Simulation summary

r2SCAN+rVV10 gives BiTiNbO6 (Pna21) a density ρ of 6.75 g/cc, a decomposition energy ΔEd (compound minus competing phases) of 5 meV/atom and an atomisation energy per atom of 6.17 eV per atom.

r2SCAN+U predicts that MnNi5O6 (P-3m1, no. 164) has a density ρ of 6.53 g/cc and a decomposition energy ΔEd (compound minus competing phases) of 8 meV/atom.

r2SCAN predicts that Cu2HgTiSe4 (I-42m) has a density ρ of 6.15 g/cc, a decomposition energy ΔEd (compound minus competing phases) of 62 meV/atom and an atomisation energy per atom of 3.46 eV per atom.

r2SCAN+rVV10 gives SnTeO4F2 (P-421m) a density ρ of 5.88 g/cc, a decomposition energy ΔEd (compound minus competing phases) of 29 meV/atom and an atomisation energy per atom of 4.06 eV per atom.